{"compound": "In2CrVO6", "space_group": "R3", "system": "at 300 K", "method": "r2SCAN+U", "lattice thermal conductivity (a) [W/(m K)]": 10, "lattice thermal conductivity (b) [W/(m K)]": 10, "lattice thermal conductivity (c) [W/(m K)]": 11}